Computed values

Q: What does vdW-DF give for ZrVS2Se2 in P-3m1?
A: The unit cell volume (Z = 1) is 144.5 Å³.

Q: What does r²SCAN+rVV10 give for TaBi<sub>6</sub>O<sub>12</sub> in R-3, #148?
A: The volume of the unit cell (hexagonal axes, Z = 3) is 858.4 Å³ and the volume per atom is 15.06 Å³.

Task: estimate the r²SCAN+U result for MnSb<sub>3</sub>P<sub>4</sub>O<sub>16</sub> in Pm, #6.
Answer: cell volume 319.4 Å³ and number of formula units Z 1

Q: What does vdW-DF-cx give for SnSiC2 in P-4m2?
A: The cell volume V is 52.90 Å³ and the number of formula units Z is 1.

Q: What does r2SCAN give for Pt<sub>2</sub>Ba in Fd-3m, #227?
A: The cell volume is 510.0 Å³ and the number of formula units Z is 8.

Task: estimate the LDA result for Pb<sub>3</sub>O<sub>4</sub> (red lead) in Pbam, #55.
Answer: volume of the conventional unit cell 220.4 Å³ and number of formula units Z 2

Task: estimate the vdW-DF-C09 result for In<sub>2</sub>CuNaSe<sub>4</sub> in Fmm2, #42.
Answer: unit-cell volume (Z = 4) 880.0 Å³

Q: What does r²SCAN+rVV10 give for HfU<sub>2</sub>Na<sub>2</sub>Te<sub>6</sub> in C2/m, #12?
A: The cell volume (Z = 2) is 730.4 Å³.

Task: estimate the r2SCAN result for AlTi<sub>2</sub> in P6<sub>3</sub>/mmc, #194.
Answer: cell volume V 98.70 Å³ and number of atoms in the cell 6

Q: What does r2SCAN give for Cu<sub>4</sub>La<sub>3</sub>Sb<sub>4</sub> in Immm, #71?
A: The unit-cell volume (22 atoms) is 524.7 Å³.

Q: What does r2SCAN give for Nb<sub>4</sub>CsO<sub>10</sub> in P2<sub>1</sub>/c, #14?
A: The unit cell volume is 1065 Å³ and the number of formula units Z is 4.

Q: What does PET-MAD-S 1.6 (machine-learned potential) give for RuV<sub>2</sub>Ti in F-43m, #216?
A: The volume of the conventional unit cell is 223.4 Å³ and the number of formula units Z is 4.